DFT results

[r²SCAN] BaCoSn3 (space group I4mm), 119Sn Mössbauer spectrum: mean isomer shift against CaSnO3 or SnO2 = 2.19 mm/s
[r²SCAN] CoNdSi3 (space group I4mm, #107): colour CIELAB (L*) = 79, colour CIELAB (a*) = 0.00, colour CIELAB (b*) = 2, colour CIELAB (C*) = 2
[r²SCAN] Ga3Fe2Mn4 (space group I4/mmm, #139): largest atomic moment = 3.72 μB, magnetisation = 0.00 T, size of the spin polarisation at Fermi level = 0.00 %, lead of parallel spins over the best other order = -34 meV per magnetic atom
[HSE06] ScAlO3 (scandium orthoaluminate) (space group R3m, #160): strongest infrared line in HSE06 = 378 cm⁻¹, strength of the strongest infrared line in HSE06 = 1530 km/mol per formula unit, strength per volume of all the infrared lines in HSE06 = 88.24 km/mol per Å³, share of the strongest infrared line in the strength of all, in HSE06 = 34 %, highest vibration at Γ, without the longitudinal shift, in HSE06 = 689 cm⁻¹
[r²SCAN+rVV10] hexagonal TaS2 (0001)/rhombohedral CdCl2 (0001) stack (remark: this method failed a lab check: work of separation): work of separation = 0.217 J/m²
[r²SCAN] Cd2BaF6 (space group Immm, #71): lowest optical phonon at the zone centre (negative if imaginary) = 79.88 cm⁻¹, mean electronic relative permittivity = 2.543, long-wavelength refractive index (mean over directions) = 1.595
[r²SCAN] IrHf6Sb2 (space group P-62m, #189): colour CIELAB (L*) = 78, colour CIELAB (a*) = 1, colour CIELAB (b*) = 3, colour CIELAB (C*) = 3
[PBEsol+D3(BJ)] Bi2MgO4 (space group C2/m, #12), (010) slab, 6.7 Å thick film: theoretical band gap = 2.31 eV
[HSE06 with spin–orbit coupling] Nb3YS6 (space group P63/mcm, #193), electron carriers: highest power factor over relaxation time (300 K) = 8.5 ×10¹⁰ W/(m K² s)
[PET-MAD-S 1.6 (machine-learned potential)] AgAu3La2Si4 (space group P-4m2, #115), In substitutional on Au (In_Au) (5-fold site), 1 in every 12 substituted: substitution energy = 1.39 eV
[r²SCAN with spin–orbit coupling] C13H8N4S4 (space group C2/c, #15): valence spin splitting = 0.00 meV, valence spin splitting coefficient α = 0.00 eV Å, conduction spin splitting = 0.00 meV, conduction spin splitting coefficient α = 0.00 eV Å
[r²SCAN] CdHg2 (space group I4/mmm, #139): colour CIELAB (L*) = 89, colour CIELAB (a*) = 1, colour CIELAB (b*) = 9, colour CIELAB (C*) = 9
[r²SCAN] CuBiZrS4 (space group Imma): lowest optical phonon at the zone centre (negative if imaginary) = 40.41 cm⁻¹
[r²SCAN] BaF (space group R-3m): colour CIELAB (L*) = 82, colour CIELAB (a*) = -12, colour CIELAB (b*) = 16, colour CIELAB (C*) = 20
[HSE06] ZnAl2Ba3 (space group P4/mmm, #123): density of states within about 0.2 eV of the Fermi level = 0.656 states/eV per atom, shear modulus (Hill average) = 12.56 GPa, Young's modulus (Hill average) = 31.64 GPa, elastic constant C11 = 29.46 GPa, elastic constant C12 = 20.94 GPa, elastic constant C13 = 16.62 GPa
[r²SCAN] ordered SrIn0.5Ga1.5 (space group Cm, #8): mean interband ε2 from 800 to 2500 nm = 27
[r²SCAN+U+rVV10] tetragonal SrTiO3 (space group I4/mcm): net moment = 0.00 μB per atom
[r²SCAN] Ga3Y10Sb3 (space group P-62m, #189), (10-10) slab, GaSb termination above 2 Y: work function = 4.04 eV
[PBEsol] NiGeO3 (space group R3c) (remark: not the ground state): bulk modulus = 215 GPa
[HSE06 with spin–orbit coupling] Ba3SrGe2 (space group Ibam): undoped Seebeck coefficient (a, 300 K) = -216 μV/K, undoped Seebeck coefficient (a, 600 K) = -100 μV/K, undoped Seebeck coefficient (a, 900 K) = -42 μV/K, undoped Seebeck coefficient (b, 300 K) = 22 μV/K, undoped Seebeck coefficient (b, 600 K) = 56 μV/K, undoped Seebeck coefficient (b, 900 K) = 10 μV/K
[r²SCAN] B19 CdAu (space group Pmma, #51): electrons per atom (filled shells, Au 5d) = 9.8, band centre from the Fermi level (filled shells, Au 5d) = -4.69 eV, electrons per atom (filled shells, Cd 4d) = 10, band centre from the Fermi level (filled shells, Cd 4d) = -9.42 eV
[r²SCAN] TiTa2Al4 (space group I4/mmm) (remark: doubtful): resistivity from phonons at 300 K (in the basal plane) = 53.90 μΩ cm, resistivity from phonons at 300 K (along c) = 44.27 μΩ cm, electron-phonon coupling constant λ = 0.179, electrons' mean free path at 300 K = 10.05 nm
[rVV10] C22H12S4 (space group P-1, #2) (remark: doubtful: the cell isn't fully relaxed): mean electron mass = 2.67 electron masses
[r²SCAN] TmRhAl (space group Pnma): states at the Fermi level per eV per atom of its element (Tm 5d) = 0.55, states at the Fermi level per eV per atom of its element (Rh 4d) = 0.33, states at the Fermi level per eV per atom of its element (Al 3p) = 0.43